With r2SCAN, we obtain for Sr2In (Pnma) a compression modulus of 22 GPa.
With PBEsol+DMFT, we obtain for Co6PtNi (C2/m, no. 12) (-2.4% axial strain in the [100] direction) a largest long-lived d-shell local moment in the paramagnetic state of 0.890 μ_B, a largest instantaneous d-electron local moment of 1.651 μ_B and a quasiparticle mass enhancement of 2.347.
Calculations on a hydrogen interstitial defect in copper barium tin sulfide (BaCu2SnS4) (P3121, no. 152) with HSE06 yield a (+1/-1) thermodynamic transition level above the valence band edge of 1.01 eV and a (+1/-1) thermodynamic transition level below the conduction band edge of 0.59 eV.
Calculations on P42/mnm TaO2(100) on Fm-3m Cu(110), fit 3 with r²SCAN+rVV10 yield a work of separation of 0.925 J/m2, a closest atomic contact across the interface of 1.93 Å and a Φ(TaO2) − Φ(Cu) of -0.130 eV.
With r2SCAN, we obtain for Sc3CSe (P21/m, no. 11) a free-carrier plasma frequency of 1.51 eV, an RMS Fermi velocity of 1.93 ×10⁵ m/s, a λ × ρ_0 of 44.1 ×10⁻¹⁶ Ω m², a plasma frequency along the direction where it is lowest of 1.23 eV, a largest principal plasma frequency of 1.81 eV and a resistivity × MFP along the best axis of 30.2 ×10⁻¹⁶ Ω m².
With r2SCAN, we obtain for BaSr4Zn (P4/mmm, no. 123) a λ_dip (reflectance) of 730 nm and a dip reflectivity R_dip of 59 %.
Calculations on SrCaCdBr6 (P-31c, no. 163) with r²SCAN+rVV10 yield a convex hull distance ΔE_hull of 34 meV per atom, a crystal binding energy relative to isolated atoms of 3.49 eV per atom and a D_calc of 4.07 g cm⁻³.
With r²SCAN+rVV10, we obtain for LiTlSnS2 (C2/m, no. 12) an electron effective mass along a direction 16° from [100] of 0.32 mₑ, an electron effective mass m_e* along the b direction of 0.37 mₑ and an electron m* at 16° relative to the a–b plane normal of 1.0 mₑ.
With r2SCAN, we obtain for AgCdGaTe2Se (Cc, no. 9) an enthalpy of mixing ΔH_mix from the Cc end members AgCdGaTe3 and AgCdGaSe3 of -2.153 meV per atom.
With r²SCAN+rVV10 shifted to the HSE06 gap, we obtain for K2PdBi2 (Cmcm) a long-wavelength refractive index of 3.83, a clamped-ion dielectric permittivity ε(∞) of 14.7, an index of refraction n for 589 nm light of 2.95, a long-wavelength birefringence of 1.242, a birefringence at a wavelength of 589 nm of 0.404 and a direct optical absorption onset E_onset at 1 μm⁻¹ of 0.91 eV.
With r²SCAN+rVV10, we obtain for Sr2BiSnSe5 (Cmc21) a free-carrier plasma frequency of 2.02 eV, an RMS Fermi velocity of 5.45 ×10⁵ m/s, a λ × ρ_0 of 73.5 ×10⁻¹⁶ Ω m², a plasma frequency along the direction where it is lowest of 0.27 eV, a largest principal plasma frequency of 3.40 eV and a resistivity × MFP along the best axis of 27.5 ×10⁻¹⁶ Ω m².
Calculations on Ba2Ta2O7 (Imma) with r2SCAN yield a stiffness matrix element C44 of 101 GPa, a stiffness matrix element C55 of 73.3 GPa and a stiffness matrix element C66 of 107 GPa.
With r2SCAN, we obtain for GdCu4Ag (F-43m, no. 216) a max. phonon frequency of 268 1/cm, an arithmetic mean of the phonon frequencies of 138 1/cm, a T_D derived from the average phonon frequency of 265 K, a widest gap in the phonon density of states of 8 1/cm, a vibrational energy at 0 K of 25.7 meV per atom and a constant-volume specific heat (Cv, 298 K) of 0.277 J/g·K.
With r²SCAN + SOC, we obtain for p-type conduction in Ge5Te4Se (C2/m, no. 12) (remark: The undoped crystal's own electrons and holes change the coefficient by 10 μV/K or more up to 10¹⁸ per cm³ at 300 K, up to 10¹⁹ at 600 K and up to 10²⁰ at 900 K, and the second set's often at heavier doping and lower temperature too. Those values hang on the gap, and on giving electrons and holes the same relaxation time. r2SCAN usually makes a gap too narrow. HSE06 gives these bands a gap of 0.28 eV) a Seebeck coefficient at 300 K and a carrier concentration of 1e+18 cm⁻³ of 167 uV/K, a Seebeck coefficient at 300 K and a carrier concentration of 1e+19 cm⁻³ of 106 uV/K, a Seebeck coefficient at 300 K and a carrier concentration of 1e+20 cm⁻³ of 73 uV/K and a Seebeck coefficient at 300 K and a carrier concentration of 1e+21 cm⁻³ of 31 uV/K.
With r²SCAN+D3, we obtain for a-Si–Se–S (20 at.% Si, 52 at.% Se and 28 at.% S) (remark: a learned potential made the glass) an energy of formation per atom of -0.285 eV per atom.
Calculations on Y2Co2Ni15 (R-3m, no. 166) with r²SCAN + SOC yield a magnetic polarization J (spin only) of 0.57 T.
Calculations on Cl on O's site next to Mg on Al's site in alpha-Al2O3 (R-3c) with r2SCAN yield a complex binding energy for Cl_O⁺¹ + Mg_Al⁻¹ → (Cl_O-Mg_Al)⁰ (positive if bound) of 0.78 eV.
With r2SCAN, we obtain for a (1 1 -1)-oriented VSbO5 surface (C2/c, no. 15) (outermost layer half a layer of Sb, subsurface O, from the bulk band edges) a conduction band minimum below the vacuum level of 4.95 eV.
Calculations on cubic AlAs(110) deposited on α-Mg3Sb2(0001) with r²SCAN+rVV10 with HSE06 band edges yield a valence band step from Mg3Sb2 to AlAs of -0.60 eV and a conduction band step from Mg3Sb2 to AlAs of 0.86 eV.
Calculations on Ra2PbSbO6 (Fm-3m) with r2SCAN yield a DOS(E_F) (with SOC) of 0.11 per eV per atom.
Calculations on LaZn2Ga4 (Cmmm, no. 65) with r2SCAN yield a free-carrier plasma frequency of 6.09 eV, an RMS Fermi velocity of 8.78 ×10⁵ m/s, a λ × ρ_0 of 12.9 ×10⁻¹⁶ Ω m², a plasma frequency along the direction where it is lowest of 3.71 eV, a largest principal plasma frequency of 7.14 eV and a resistivity × MFP along the best axis of 10.3 ×10⁻¹⁶ Ω m².
Calculations on L10 AuCu (P4/mmm) (-1.6% uniaxial strain along [001]) with HSE06 (remark: doubtful) yield a mean Fermi velocity ⟨v_F⟩ of 12.46 10⁵ m/s.
Calculations on Ni2InGa (Pmm2, no. 25) with r2SCAN yield a D_calc of 8.16 g cm⁻³, a ΔE vs. competing phases of 14 meV per atom, a crystal binding energy relative to isolated atoms of 3.92 eV per atom and a Fermi-level density of states of 0.44 per eV per atom.
With r²SCAN+U shifted to the HSE06 gap, we obtain for CaLa2Cr2Ti2O12 (C2, no. 5) a theoretical absorption onset energy minus bandgap of 0.10 eV, a direct optical absorption onset E_onset at 10 μm⁻¹ of 2.82 eV, an absorption coefficient at 589 nm from direct transitions of 2.9 per μm and an ideal solar cell efficiency for a 0.5 μm thick absorber with direct absorption only of 24.1 %.